Computed values

| Formula | Symmetry | Method | Result |
|---|---|---|---|
| GdCaNaF6 | P3, No. 143 | PBEsol, harmonic | highest phonon frequency calculated with PBEsol 446 cm^-1; largest imaginary phonon frequency from PBEsol (shown as negative, 0 if none) 0 cm^-1; lowest Γ-point optical phonon frequency (PBEsol, negative if imaginary) 79 cm^-1; isochoric heat capacity at T = 298 K from harmonic lattice dynamics (DFT-PBEsol) 198.0 J/(mol K) |
| SnCs2I6 | Fm-3m, No. 225 | PBEsol, harmonic | highest phonon frequency calculated with PBEsol 172 cm^-1; largest imaginary phonon frequency from PBEsol (shown as negative, 0 if none) 0 cm^-1; lowest optical phonon frequency at Γ (PBEsol, negative if imaginary) 5 cm^-1; isochoric heat capacity at T = 298 K from harmonic lattice dynamics (DFT-PBEsol) 222.3 J/(mol K); normalized first moment of the Cs partial phonon DOS (PBEsol) 37 cm^-1; DFT-PBEsol per-axis ⟨u²⟩^(1/2) of Cs at T = 298 K 0.233 Å |
| LuLiCs2Br6 | Fm-3m, No. 225 | PBEsol, harmonic | highest phonon frequency calculated with PBEsol 240 cm^-1; largest imaginary phonon frequency from PBEsol (shown as negative, 0 if none) 0 cm^-1; lowest Γ-point optical phonon frequency (PBEsol, negative if imaginary) 20 cm^-1; isochoric heat capacity at T = 298 K from harmonic lattice dynamics (DFT-PBEsol) 244 J/(mol K); octahedral rotation mode frequency from PBEsol (negative values denote imaginary modes) 20 cm^-1 |
| B2 TiZn | Pm-3m | PBEsol, harmonic | highest phonon frequency calculated with PBEsol 314 cm^-1; largest imaginary phonon frequency from PBEsol (shown as negative, 0 if none) 0 cm^-1; lowest Γ-point optical phonon frequency (PBEsol, negative if imaginary) 234 cm^-1; isochoric heat capacity at T = 298 K from harmonic lattice dynamics (DFT-PBEsol) 46.2 J/(mol K); normalized first moment of the Zn partial phonon DOS (PBEsol) 152 cm^-1; DFT-PBEsol per-axis ⟨u²⟩^(1/2) of Zn at T = 298 K 0.100 Å |
| NpGd2O6 | Immm, No. 71 | PBEsol, harmonic | highest phonon frequency calculated with PBEsol 618 cm^-1; largest imaginary phonon frequency from PBEsol (shown as negative, 0 if none) 0 cm^-1; lowest Γ-point optical phonon frequency (PBEsol, negative if imaginary) 109 cm^-1; isochoric heat capacity at T = 298 K from harmonic lattice dynamics (DFT-PBEsol) 182.7 J/(mol K) |
| SrAg2Ge2 | I4/mmm | PBEsol, harmonic | highest phonon frequency calculated with PBEsol 237 cm^-1; largest imaginary phonon frequency from PBEsol (shown as negative, 0 if none) 0 cm^-1; lowest Γ-point optical phonon frequency (PBEsol, negative if imaginary) 58 cm^-1; isochoric heat capacity at T = 298 K from harmonic lattice dynamics (DFT-PBEsol) 121.0 J/(mol K); normalized first moment of the Ge partial phonon DOS (PBEsol) 150 cm^-1; DFT-PBEsol per-axis ⟨u²⟩^(1/2) of Ge at T = 298 K 0.100 Å |
| YAgCs2Cl6 | Fm-3m, No. 225 | PBEsol, harmonic | highest phonon frequency calculated with PBEsol 309 cm^-1; largest imaginary phonon frequency from PBEsol (shown as negative, 0 if none) 0 cm^-1; lowest Γ-point optical phonon frequency (PBEsol, negative if imaginary) 6 cm^-1; isochoric heat capacity at T = 298 K from harmonic lattice dynamics (DFT-PBEsol) 241 J/(mol K); octahedral rotation mode frequency from PBEsol (negative values denote imaginary modes) 6 cm^-1 |
| PbBaTeO6 | P312, No. 149 | PBEsol, harmonic | highest phonon frequency calculated with PBEsol 649 cm^-1; largest imaginary phonon frequency from PBEsol (shown as negative, 0 if none) 0 cm^-1; lowest Γ-point optical phonon frequency (PBEsol, negative if imaginary) 88 cm^-1; isochoric heat capacity at T = 298 K from harmonic lattice dynamics (DFT-PBEsol) 177.3 J/(mol K); normalized first moment of the Te partial phonon DOS (PBEsol) 234 cm^-1; DFT-PBEsol per-axis ⟨u²⟩^(1/2) of Te at T = 298 K 0.088 Å |
| LuAgCs2Cl6 | Fm-3m, No. 225 | PBEsol, harmonic | highest phonon frequency calculated with PBEsol 297 cm^-1; largest imaginary phonon frequency from PBEsol (shown as negative, 0 if none) 0 cm^-1; lowest Γ-point optical phonon frequency (PBEsol, negative if imaginary) 23 cm^-1; isochoric heat capacity at T = 298 K from harmonic lattice dynamics (DFT-PBEsol) 242 J/(mol K); octahedral rotation mode frequency from PBEsol (negative values denote imaginary modes) 23 cm^-1 |
| CuBaSb | P63/mmc, No. 194 | PBEsol, harmonic | highest phonon frequency calculated with PBEsol 179 cm^-1; largest imaginary phonon frequency from PBEsol (shown as negative, 0 if none) 0 cm^-1; lowest Γ-point optical phonon frequency (PBEsol, negative if imaginary) 63 cm^-1; isochoric heat capacity at T = 298 K from harmonic lattice dynamics (DFT-PBEsol) 73.2 J/(mol K); normalized first moment of the Sb partial phonon DOS (PBEsol) 108 cm^-1; DFT-PBEsol per-axis ⟨u²⟩^(1/2) of Sb at T = 298 K 0.097 Å |
| UGd2O6 | Immm, No. 71 | PBEsol, harmonic | highest phonon frequency calculated with PBEsol 645 cm^-1; largest imaginary phonon frequency from PBEsol (shown as negative, 0 if none) 0 cm^-1; lowest Γ-point optical phonon frequency (PBEsol, negative if imaginary) 102 cm^-1; isochoric heat capacity at T = 298 K from harmonic lattice dynamics (DFT-PBEsol) 180.9 J/(mol K) |
| ULi3O4 | I4/mmm, No. 139 | PBEsol, harmonic | highest phonon frequency calculated with PBEsol 749 cm^-1; largest imaginary phonon frequency from PBEsol (shown as negative, 0 if none) 0 cm^-1; lowest Γ-point optical phonon frequency (PBEsol, negative if imaginary) 171 cm^-1; isochoric heat capacity at T = 298 K from harmonic lattice dynamics (DFT-PBEsol) 162.4 J/(mol K) |
| LiCm2HO3 | Immm | PBEsol, harmonic | highest phonon frequency calculated with PBEsol 1501 cm^-1; largest imaginary phonon frequency from PBEsol (shown as negative, 0 if none) 0 cm^-1; lowest Γ-point optical phonon frequency (PBEsol, negative if imaginary) 73 cm^-1; isochoric heat capacity at T = 298 K from harmonic lattice dynamics (DFT-PBEsol) 2.21 k_B per atom |